Computed values

When lanthanum iridium palladium silicide (La₂IrPd₃Si₄) [P4̄m2] is calculated with r²SCAN, the resistivity–mean free path product along the worst axis is 67.4 ×10⁻¹⁶ Ω m².
When PdPtCuAg [R3m] is calculated with r²SCAN, the resistivity–mean free path product along the worst axis is 15.8 ×10⁻¹⁶ Ω m².
When holmium manganese germanide (HoMnGe) [Pnma] is calculated with r²SCAN, the resistivity–mean free path product along the worst axis is 30.3 ×10⁻¹⁶ Ω m².
We ran r²SCAN on the Ca-In-Al compound Ca₅In₄Al [P4/mmm] and found that its resistivity–mean free path product along the worst axis is 16.2 ×10⁻¹⁶ Ω m².